{"compound": "Cs2KMgInSn3", "space_group": "P212121", "method": "r2SCAN meta-GGA", "volume [Å³ per atom]": 45.6}
{"compound": "Na2PbTcF8", "space_group": "P2/m", "method": "HSE06 hybrid DFT", "calculated least direct gap [eV]": 3.85}
{"compound": "Ca2IrCuC", "space_group": "P4/mmm", "method": "DFT-LDA", "density of states within about 0.2 eV of the Fermi level [states/eV per atom]": 0.345}
{"compound": "Hf5Ge3", "space_group": "P63/mcm", "method": "r2SCAN meta-GGA", "bulk modulus [GPa]": 141}
{"compound": "LaTaPt2Sn2", "space_group": "Pmn21", "method": "HSE06 hybrid DFT", "calculated least direct gap [eV]": 1.06, "calculated band gap with spin-orbit coupling [eV]": 0.90, "calculated least direct gap with spin-orbit coupling [eV]": 1.08}
{"compound": "ordered MgGe0.5Si0.5N2", "space_group": "I-4", "method": "r²SCAN+D3(BJ)-ATM", "lowest optical phonon at the zone centre (negative if imaginary) [cm⁻¹]": 276.9, "mean electronic relative permittivity": 4.410, "long-wavelength refractive index (mean over directions)": 2.100, "birefringence (extraordinary less ordinary index)": 0.073}
{"compound": "Y5Bi4P", "space_group": "I4/m", "method": "r²SCAN+rVV10", "band centre from the Fermi level (filled shells, P 3p) [eV]": -2.71}
{"compound": "MnPd2F8", "space_group": "C2/c", "method": "r²SCAN+U", "field gradient Vzz (Mn) [×10²¹ V/m²]": -5.47, "field gradient's asymmetry (Mn)": 0.43, "quadrupole coupling size (Mn) [MHz]": 43.6, "highest NQR line (Mn) [MHz]": 12.6}
{"compound": "ordered Hg0.2Zn0.8Se0.8Te0.2", "space_group": "R3m", "method": "WC", "remark": "doubtful: it includes the strain energy of another functional's geometry", "formation energy [eV per atom]": -0.45}
{"compound": "MnHf2MoN2", "space_group": "P4mm", "method": "r2SCAN meta-GGA", "density [g/cm³]": 11.76, "energy above competing phases [meV/atom]": 107, "cohesive energy [eV/atom]": 6.39, "states at Fermi level [per eV per atom]": 0.60}
{"compound": "CoFeRhS4", "space_group": "P4122", "method": "r2SCAN meta-GGA", "magnetic moment [μB per atom]": 0.29}
{"compound": "Hf2IrB2", "space_group": "P4/mbm", "method": "r2SCAN meta-GGA", "elastic constant (C11) [GPa]": 487, "elastic constant (C12) [GPa]": 114, "elastic constant (C13) [GPa]": 146, "elastic constant (C33) [GPa]": 420, "elastic constant (C44) [GPa]": 189, "elastic constant (C66) [GPa]": 183}